| Crystal | Space group | Method | High-frequency dielectric constant ε_∞ (r2SCAN) | experiment |
|---|---|---|---|---|
| tetragonal AISe | - | DFT (r2SCAN) | 8.46 | electronic permittivity 7.2 (298 K) |
| rooseveltite (bismuth orthoarsenate) | - | DFT (r2SCAN) | 4.59 | - |
| Ca2ZnSi2O7 | #113 | DFT (r2SCAN) | 2.88 | - |
| Zn2InPSe2 | #44 | DFT (r2SCAN) | 7.60 | - |
| Cs2HgGe | #63 | DFT (r2SCAN) | 9.94 | - |
| YScO3 | R3c | DFT (r2SCAN) | 4.17 | - |
| Ge3SiS8 | C2 | DFT (r2SCAN) | 4.80 | - |
| MgAs4 | P41212 | DFT (r2SCAN) | 11.38 | - |
| Ba2GaHP4O14 | #2 | DFT (r2SCAN) | 2.82 | - |
| ordered NaMg0.75Zn0.25H3 | #2 | DFT (r2SCAN) | 3.71 | - |
| Mg2PbSiP4 | #82 | DFT (r2SCAN) | 9.44 | - |
| Lu2B4O9 | #5 | DFT (r2SCAN) | 2.57 | - |